cesium nickel sulfide (Cs$_{2}$Ni$_{3}$S$_{4}$) (Fmmm, No. 69) (temperature: 600, bands: hse06, doping: 21) was studied in Boltzmann transport with scattering in proportion to the density of states (r²SCAN's bands fitted to HSE06's, with spin-orbit coupling), where its Seebeck coefficient with 10²¹ electrons per cm³ at 600 K, with scattering in proportion to the density of states equals -105 μV/K and its Seebeck coefficient with 10²¹ holes per cm³ at 600 K, with scattering in proportion to the density of states equals 105 μV/K. Within scattering in proportion to the density of states in r²SCAN with spin-orbit coupling, calcium zinc phosphide (CaZn$_{2}$P$_{2}$) (P$\bar{3}$m1, No. 164) (temperature: 600, doping: 21) is found to have a Seebeck coefficient with 10²¹ electrons per cm³ at 600 K, with scattering in proportion to the density of states of -41 μV/K and a Seebeck coefficient with 10²¹ holes per cm³ at 600 K, with scattering in proportion to the density of states of 28 μV/K.